NaAgCaF$_{4}$ (Imma, orthorhombic) by r²SCAN → ΔH$_{f}$ -2.91 eV atom⁻¹
Co4ZnGa3 (P4/mmm) by r²SCAN → ΔH$_{f}$ -0.13 eV atom⁻¹